MgGa2SiAs4 (space group I-42m), As vacancy by DD-RSH-CAM (remark: further charges may be stable) → transition level (+3/+1) above Ev 0.10 eV, transition level (+3/+1) below Ec 1.61 eV, donor level (+1/0) above Ev 1.05 eV, donor level (+1/0) below Ec 0.66 eV, acceptor level (0/−1) above Ev 1.07 eV, acceptor level (0/−1) below Ec 0.65 eV
ordered Hf0.25Zr0.75O2 (space group P1), substitutional Nb impurity at the Hf site by r²SCAN with HSE06 band edges → acceptor level (0/−1) above Ev 4.22 eV
Ca3SbBO3 (space group P63/mmc), substitutional Si impurity at the B site by DD-RSH-CAM → donor level (+1/0) above Ev 1.48 eV, donor level (+1/0) below Ec 1.97 eV, acceptor level (0/−1) above Ev 2.16 eV, acceptor level (0/−1) below Ec 1.28 eV
glassy Al2MgO4, substitutional Nb impurity at the Al site, mean over sites by HSE06 hybrid DFT (remark: this method failed its lab check; a learned potential made the glass) → double donor level (+2/+1) above Ev 3.06 eV, double donor level (+2/+1) below Ec 2.12 eV, donor level (+1/0) above Ev 3.98 eV, donor level (+1/0) below Ec 1.19 eV, acceptor level (0/−1) above Ev 4.75 eV, acceptor level (0/−1) below Ec 0.43 eV
hexagonal zinc monoselenide, substitutional F impurity at the Se site by r²SCAN with HSE06 band edges → transition level (+1/−1) above Ev 1.91 eV, transition level (+1/−1) below Ec 0.54 eV
Ag2In2Se3S (space group C2), F on S's site by r²SCAN+rVV10 with HSE06 band edges (remark: further charges may be stable) → transition level (+1/−1) above Ev 1.11 eV, transition level (+1/−1) below Ec 0.06 eV
CdInAsS (space group R3m), substitutional Sn impurity at the In site by HSE06 hybrid DFT → donor level (+1/0) above Ev 0.91 eV, donor level (+1/0) below Ec 0.00 eV
Li8TaNb7O24 (space group R3), N on O's site, site 9b at 0.15 0.67 0.72 by r²SCAN with HSE06 band edges → triple donor level (+3/+2) above Ev 1.89 eV, triple donor level (+3/+2) below Ec 3.15 eV
strontium molybdate(VI) (space group P21/c), H at an interstitial site by r²SCAN with HSE06 band edges → donor level (+1/0) above Ev 4.30 eV, donor level (+1/0) below Ec 1.45 eV, acceptor level (0/−1) above Ev 4.58 eV, acceptor level (0/−1) below Ec 1.16 eV
Sr3TeS2 (space group Immm), substitutional Li impurity at the Sr site, site 2a at 0 0 0 by DD-RSH-CAM (remark: further charges may be stable) → acceptor level (0/−1) above Ev 0.37 eV, acceptor level (0/−1) below Ec 2.90 eV
magnesium tin nitride (space group Pna21), Sn self-interstitial by r²SCAN with HSE06 band edges (remark: further charges may be stable) → donor level (+1/0) above Ev 2.24 eV, donor level (+1/0) below Ec 0.03 eV
AlSiSe3 (space group P-31m), substitutional Sb impurity at the Se site by HSE06 hybrid DFT → donor level (+1/0) above Ev 1.13 eV, donor level (+1/0) below Ec 1.38 eV, acceptor level (0/−1) above Ev 1.43 eV, acceptor level (0/−1) below Ec 1.08 eV